First-principles data

PdMoTiZr [F-43m] | EAM (force field) | unit cell volume (Z = 4): 288.9 Å³
Sc2SrSiO6 [P212121] | r2SCAN | unit cell volume (Z = 4): 512.0 Å³
Na4KF5 [R-3m] | PBEsol | cell volume (hexagonal axes, 30 atoms): 406.0 Å³
NiCuPt2Zr8 [I4/mmm] | HISS | volume of the conventional unit cell (24 atoms): 469.2 Å³ | volume per atom: 19.55 Å³
ScPb2O3F [P4/nmm] | SevenNet-l3i5 (machine-learned potential) | unit cell volume: 225.6 Å³ | number of atoms in the cell: 14
Al5AgY3 [P-62m] | SCAN+rVV10 | unit cell volume: 186.2 Å³ | number of atoms in the cell: 9 | volume per atom: 20.69 Å³
Mg3Cd3P4 [P-42m] | PET-OMat-S (machine-learned potential) | conventional cell volume (10 atoms): 231.1 Å³ | volume per atom: 23.11 Å³
Zn3MgPo4 [P-43m] | PBEsol | volume of the conventional unit cell: 258.8 Å³ | number of atoms in the cell: 8
GeSi7C2 [R3m] | HSE06 | volume of the conventional unit cell (hexagonal axes, 30 atoms): 489.0 Å³
W2TaHg3S6 [P-62m] | r2SCAN+rVV10 | cell volume (12 atoms): 241.1 Å³
MoVSr2O6 [P2/m] | r2SCAN+U | cell volume V: 122.1 Å³ | number of formula units Z: 1
PbTi4C3 [P63/mmc] | r2SCAN | volume of the conventional unit cell (16 atoms): 204.5 Å³ | volume per atom: 12.78 Å³
PbGeO4 [P21/c] | BEEF-vdW | unit cell volume (Z = 2): 135.1 Å³
MoP [P-6m2] | vdW-DF-C09 | cell volume: 28.72 Å³ | number of atoms in the cell: 2
Ti3Pt2Si4 [P3m1] | mBEEF | volume of the unit cell (9 atoms): 146.8 Å³ | volume per atom: 16.31 Å³
PbMg3SeTe3 [Pmm2] | r2SCAN (remark: doubtful: two programs disagree under PBEsol) | cell volume V: 280.4 Å³ | number of atoms in the cell: 8
ZnNiPtZr [Imm2] | r2SCAN | cell volume: 122.6 Å³ | number of atoms in the cell: 8 | volume per atom: 15.33 Å³
ThKSe4 [Pmmm] | r2SCAN+rVV10 | cell volume: 179.6 Å³ | number of atoms in the cell: 6
Sn5Si3 [P-4m2] | r2SCAN | conventional cell volume (8 atoms): 231.0 Å³
1T-TiTe2 | r2SCAN+rVV10 | cell volume V: 82.22 Å³ | number of atoms in the cell: 3
WFeSr4O8 [Cmmm] | PBE+U | unit cell volume: 415.5 Å³ | number of atoms in the cell: 28
PbEuS2 [R-3m] | SevenNet-l3i5 (machine-learned potential) | volume of the conventional unit cell (hexagonal axes, 12 atoms): 319.4 Å³
ZrGe3 [Pm-3m] | r2SCAN | unit cell volume: 72.48 Å³ | number of atoms in the cell: 4
AlIn2Cu3O6 [C2/m] | CHGNet 0.3.0 (machine-learned potential) | cell volume V (24 atoms): 307.8 Å³ | volume per atom: 12.82 Å³